We ran DFT-r2SCAN on rhombohedral In2Rh3Se2 in No. 166 and found that its formation energy is -0.52 eV/atom.